tetragonal W$_{3}$MoCu$_{2}$Al$_{10}$ in P4/mmm / EAM (force field) / cell volume V: 258.3 Å³ / number of formula units Z: 1
rhombohedral CuBiS$_{2}$ in R-3m / PBEsol / cell volume V (hexagonal axes): 320.3 Å³ / number of formula units Z: 3
trigonal SnTaS$_{2}$Se$_{2}$ in P3m1 / optB88-vdW / cell volume V (Z = 1): 137.9 Å³ / volume per atom: 22.98 Å³
Rb2LiLaF6 in Fm-3m / r2SCAN / cell volume V: 673.6 Å³ / number of formula units Z: 4
orthorhombic GaAl$_{2}$N$_{3}$ in Cmc2$_{1}$ / PBEsol / cell volume V (Z = 4): 258.2 Å³
perovskite YTiO$_{3}$ in Pnma / LAK / cell volume V: 236.6 Å³ / number of atoms in the cell: 20 / volume per atom: 11.83 Å³
trigonal Rb$_{2}$GeF$_{6}$ in P-3m1 / r2SCAN+rVV10 / cell volume V: 135.7 Å³ / number of atoms in the cell: 9
orthorhombic HfTi$_{2}$Si$_{3}$ in Cmmm / PET-OMat-S (machine-learned potential) / cell volume V: 189.3 Å³ / number of formula units Z: 2
trigonal CuGaSe$_{2}$ in P3m1 / MS2 / cell volume V (4 atoms): 88.16 Å³
trigonal TiS$_{2}$ in P-3m1 / PBE / cell volume V: 66.60 Å³ / number of formula units Z: 1 / volume per atom: 22.20 Å³
rhombohedral CdZnSi$_{2}$S$_{6}$ in R3 / PBEsol / cell volume V (hexagonal axes, 30 atoms): 552.7 Å³
monoclinic BaSr$_{5}$As$_{4}$ in C2/m / r2SCAN+rVV10 / cell volume V: 665.6 Å³ / number of formula units Z: 2